## Pd9Co3Ti4 in #164
DFT (r2SCAN) results
volumetric mass density: 9.75 g/cc
decomposition energy ΔEd (compound minus competing phases): 50 meV per atom
cohesion energy: 4.86 eV/atom
total density of states (TDOS) at EF: 0.46 per eV per atom

## Rh5NbP in #123
DFT (r2SCAN) results
volumetric mass density: 10.62 g/cc
decomposition energy ΔEd (compound minus competing phases): 5 meV per atom
cohesion energy: 5.98 eV/atom
total density of states (TDOS) at EF: 0.71 per eV per atom

## Ba26YPO26 in Fm-3m
r2SCAN0 results
volumetric mass density: 6.00 g/cc
decomposition energy ΔEd (compound minus competing phases): 39 meV per atom

## CdCN2 (cadmium carbodiimide) in #166
DFT (r2SCAN) results
volumetric mass density: 4.80 g/cc
decomposition energy ΔEd (compound minus competing phases): -12 meV per atom
cohesion energy: 4.58 eV/atom